Calculated properties

Within r2SCAN+rVV10, LaOBr3 (space group Cmc21) is found to have a unit cell volume (20 atoms) of 589.8 Å³ and a volume per atom of 29.49 Å³.
Within PET-OMat-S (machine-learned potential), GaAlPSb (space group No. 25) is found to have a unit cell volume (4 atoms) of 100.8 Å³.
Within r2SCAN+rVV10, La2Bi (space group No. 139) is found to have a unit cell volume (12 atoms) of 406.3 Å³.
4H-GeC was studied in r2SCAN, where its unit cell volume (8 atoms) equals 95.44 Å³.